Simulation summary

With DFT (PBE), we obtain for Co7 Ga16 Hf6 (No. 225) a M_tot per f.u. of 0.00 Bohr magnetons.

With DFT (PBE), we obtain for Co1 Mn1 Ni6 (No. 123) a magnetic moment of 8.75 μB per formula unit.

Calculations on In1 Li13 Nb14 O28 (No. 143) with r2SCAN meta-GGA yield a total magnetic moment of 2.00 μB per formula unit.

Calculations on Se1 Te1 W1 (No. 160) with r2SCAN+rVV10 yield a magnetic moment of 0.00 μB/formula unit.

With r2SCAN meta-GGA, we obtain for Ge1 O6 Pb1 Te1 (No. 149) a total spin moment per formula unit of 0.00 μB.

With DFT (PBEsol), we obtain for Ag1 Cr2 Cu1 S6 Sb1 (No. 5) (remark: another spin order may be lower) a net magnetic moment of 5.00 μB per formula unit.

Calculations on Nd2 Ni2 S1 (No. 166) with r2SCAN meta-GGA (remark: 4f moments left out; the magnetic order is undecided) yield a magnetic moment per formula unit of 0.00 μB.

Calculations on Mn1 Pt1 S4 (No. 12) with HSE06 hybrid DFT (remark: other calculations of this phase find no net moment) yield a net magnetic moment of 3.0 μB/formula unit.

Calculations on Br5 Si2 (No. 2) with r2SCAN+D4 yield a M_tot of 0.00 μB per formula unit.

With r2SCAN meta-GGA, we obtain for Ti2TlC (P63/mmc) a total magnetic moment per formula unit of 0.00 μB.

With revPBE, we obtain for Ag4 Co1 (No. 2) a net magnetic moment of 0.00 μB per formula unit.

With r2SCAN+rVV10, we obtain for O5 Ru1 V1 (No. 62) a M_tot per f.u. of 0.00 Bohr magnetons.

Calculations on Ge1 O6 Te1 Zn1 (No. 149) with DFT (PBE) yield a total magnetic moment of 0.00 μB/formula unit.

Calculations on Ga2 Pd2 Sm1 (No. 139) with r2SCAN meta-GGA (remark: 4f moments left out) yield a total spin moment of 0.00 μB per formula unit.

Calculations on terbium disulfide (No. 14) with HSE06 hybrid DFT (remark: 4f moments left out) yield a total magnetic moment of 0.00 μB/formula unit.

Calculations on Ge2 Mo3 (No. 127) with r2SCAN meta-GGA yield a magnetic moment of 0.00 μB/formula unit.

With r2SCAN meta-GGA, we obtain for F4 Lu1 Rb1 (No. 11) a total magnetic moment of 0.00 μB per formula unit.

Calculations on Mg8 Rh1 U2 (No. 123) with PBEsol+SOC (remark: another spin order may be lower) yield a total spin moment of 5.68 μB/formula unit.

With DFT (PBE), we obtain for Bi1 La1 Se3 (No. 62) a total spin moment per formula unit of 0.00 μB.

Calculations on Cu1 Li2 Mn3 P3 (No. 59) with r2SCAN meta-GGA yield a M_tot per f.u. of 0.00 Bohr magnetons.

With PBE+U, we obtain for manganese uranate (No. 65) a net magnetic moment of 5.00 μB per formula unit.

Calculations on Ni5N (I4/m) with r2SCAN meta-GGA yield a total magnetic moment of 0.00 μB per formula unit.

Calculations on nickel orthotellurate (No. 146) with rev-vdW-DF2 yield a total spin moment per formula unit of 2.0 μB.

With DFT-LDA, we obtain for Co1 Cu1 Ni1 (No. 107) (remark: another spin order may be lower) a M_tot per f.u. of 2.08 Bohr magnetons.